GGA-PBEsol predicts that MgAl in Fd-3m, cubic has a cell volume V (Z = 16) of 611.5 Å³ and a volume per atom of 19.11 Å³.
GGA-PBEsol predicts that Pb2CoVO6 in Pmm2, orthorhombic has a cell volume V of 132.3 Å³, a number of atoms in the cell of 10 and a volume per atom of 13.23 Å³.
HSE12s predicts that Ta2AgCo3Ni2 in Cmmm has a cell volume of 199.3 Å³, a number of formula units Z of 2 and a volume per atom of 12.46 Å³.
r2SCAN+rVV10 predicts that In6Te11Se4 in Cm, monoclinic has a volume of the unit cell (Z = 2) of 1361 Å³.
LDA gives SrAg3 in R-3m, rhombohedral a cell volume (hexagonal axes) of 274.9 Å³ and a number of atoms in the cell of 12.
r2SCAN+rVV10 predicts that Al4SnO7 in C2/c, monoclinic has a conventional cell volume (Z = 4) of 620.6 Å³.
r2SCAN+rVV10 gives Pu3Sb in Pm-3m, cubic a cell volume of 105.8 Å³ and a number of formula units Z of 1.
r²SCAN gives KMnSb in P4/nmm, tetragonal a volume of the conventional unit cell (6 atoms) of 177.9 Å³.
GGA-PBEsol gives PdO2F in C2221, orthorhombic a unit cell volume of 182.9 Å³ and a number of formula units Z of 4.
GGA-PBE gives tetragonal perovskite CsAgF3 a unit cell volume (20 atoms) of 379.1 Å³ and a volume per atom of 18.95 Å³.
r²SCAN predicts that AcCmO3 in Pnma, orthorhombic has a unit cell volume (20 atoms) of 342.8 Å³ and a volume per atom of 17.14 Å³.
GGA-PBEsol predicts that Ca2HfTiSb4 in P2/m, monoclinic has a cell volume of 208.9 Å³, a number of formula units Z of 1 and a volume per atom of 26.11 Å³.
MACE-MPA-0 (machine-learned potential) gives CrSn in P213 (remark: not the ground state) a unit-cell volume of 147.8 Å³, a number of formula units Z of 4 and a volume per atom of 18.48 Å³.
r²SCAN predicts that La2Pt2O7 in Fd-3m, cubic has a cell volume (Z = 8) of 1182 Å³.
r2SCAN+rVV10 gives TiNH in F-43m, cubic a cell volume V (12 atoms) of 100.4 Å³ and a volume per atom of 8.370 Å³.
GGA-PBEsol predicts that In2Ga2P3Bi in R3m, rhombohedral has a unit cell volume (hexagonal axes) of 611.9 Å³ and a number of atoms in the cell of 24.